{"formula": "Zn6Ga11Al3Ge6N26", "sg": "P3", "xc": "HSE06", "theoretical electronic band gap [eV]": 2.87}
{"formula": "AgCuZnGeTe4", "sg": "I-4", "case": "+1% biaxial strain in the (001) plane", "xc": "PBEsol", "atomic volume [A^3/atom]": 28.2}
{"formula": "Ca(N3)2", "sg": "Fddd", "xc": "r²SCAN", "highest lattice vibrational frequency [cm^-1]": 2258, "frequency of the uppermost LO branch as q → 0 [cm^-1]": 2258, "first moment of the normalized phonon density of states [cm^-1]": 585, "Debye temperature ΘD based on the mean phonon frequency ⟨ω⟩ [K]": 1122, "maximum phonon gap [cm^-1]": 730, "zero-point energy correction [meV atom⁻¹]": 108.8}
{"formula": "VSbF5", "sg": "C2/c", "xc": "r2SCAN+U", "compression modulus [GPa]": 39}
{"formula": "Ba2GeO4", "sg": "P2_1/m", "xc": "HSE06", "theoretical minimum direct energy gap [eV]": 5.59, "theoretical SOC-corrected band gap [eV]": 5.59}
{"formula": "Mg2ZnNiO4", "sg": "P2/m", "xc": "r2SCAN+U", "effective mass of electrons at an angle of 14° to [10−1] [m_e]": 0.32, "effective mass of electrons at an angle of 13° to [101] [m_e]": 0.33, "me*[010] [m_e]": 0.34}
{"formula": "VWSb", "sg": "I4/mmm", "xc": "r²SCAN", "average spin moment per V atom including induced moments [Bohr magnetons]": 0.50}
{"formula": "Sc3Sn", "sg": "P6_3/mmc", "xc": "r²SCAN", "ρ [g cm⁻³]": 4.62, "energy above the lowest-energy combination of other phases [meV atom⁻¹]": -8, "cohesive energy per atom [eV per atom]": 4.35, "density of states at the Fermi energy [per eV per atom]": 0.49}
{"formula": "Cd2Zn", "sg": "Fm-3m", "xc": "Boltzmann equation in r2SCAN", "⟨Γ/ω⟩ (phonon BTE, r2SCAN, 300 K) [%]": 10.35}
{"formula": "HfZrTi2Se8", "sg": "C2/m", "case": "2D slab, 1-layer", "xc": "rVV10", "electronic DOS in a window of about ±0.2 eV centered on the Fermi energy [states/eV per atom]": 0.185}
{"formula": "rhombohedral AlF3(10-14) covered by cubic PbTiO3(110)", "xc": "r2SCAN+rVV10 with HSE06 band edges", "Ev(PbTiO3) - Ev(AlF3) [eV]": 3.93, "Ec(PbTiO3) - Ec(AlF3) [eV]": -4.11}
{"formula": "Ti3Ta6MoW2", "sg": "Immm", "xc": "PBEsol", "compression modulus [GPa]": 196}
{"formula": "C14H17NO3", "sg": "P-1", "xc": "r2SCAN+rVV10", "average Bader volume per C atom [Å3]": 9.3, "average Bader volume per H atom [Å3]": 5.8, "average Bader volume per O atom [Å3]": 17.6, "average Bader volume per N atom [Å3]": 12.7}
{"formula": "AgCuAl2Te4", "sg": "I-4", "case": "temperature: 600 K", "xc": "r2SCAN+rVV10", "phonon thermal conductivity in the a direction inside one 100 nm grain [W/m-K]": 1.1, "intragrain lattice thermal conductivity along b for a grain size of 100 nm [W/m-K]": 1.1, "phonon thermal conductivity in the c direction inside one 100 nm grain [W/m-K]": 0.92}
{"formula": "Cs2GaP3O10", "sg": "P21/c", "xc": "r2SCAN shifted to the HSE06 gap", "refractive index n (λ → ∞)": 1.57, "ε∞": 2.47, "optical constant n at 589 nm": 1.58, "double refraction at long wavelengths": 0.008, "optical birefringence at 589 nm": 0.008, "νd": 76}
{"formula": "La2Cr2B3", "sg": "P-3m1", "xc": "r²SCAN", "net spin moment [μB per atom]": 0.00}